{"formula": "La6N2Se3S", "sg": "C2/m", "xc": "r2SCAN", "distance to the convex hull [meV/atom]": 34, "cohesion energy [eV per atom]": 5.66, "density of states at the Fermi energy [per eV per atom]": 0.41, "bare Sommerfeld coefficient [mJ/(mol K²)]": 11.6, "ρ_calc [g/cc]": 6.41}
{"formula": "InPtHf", "sg": "P-62m", "xc": "r2SCAN", "distance to the convex hull [meV/atom]": 15, "cohesion energy [eV per atom]": 5.66, "density of states at the Fermi energy [per eV per atom]": 0.21, "bare Sommerfeld coefficient [mJ/(mol K²)]": 1.50, "ρ_calc [g/cc]": 14.08, "energy of formation including the spin-orbit interaction [eV per atom]": -0.849}
{"formula": "Fe3VZr2", "sg": "R-3m", "xc": "r2SCAN", "distance to the convex hull [meV/atom]": 5, "cohesion energy [eV per atom]": 5.16, "density of states at the Fermi energy [per eV per atom]": 0.72, "bare Sommerfeld coefficient [mJ/(mol K²)]": 10.14, "ρ_calc [g/cc]": 7.22}
{"formula": "Ti2NpTl3Te6", "sg": "C2/m", "xc": "r2SCAN+rVV10", "distance to the convex hull [meV/atom]": 42, "cohesion energy [eV per atom]": 3.82, "density of states at the Fermi energy [per eV per atom]": 0.03, "bare Sommerfeld coefficient [mJ/(mol K²)]": 0.7, "ρ_calc [g/cc]": 7.56, "energy of formation including the spin-orbit interaction [eV per atom]": -0.688}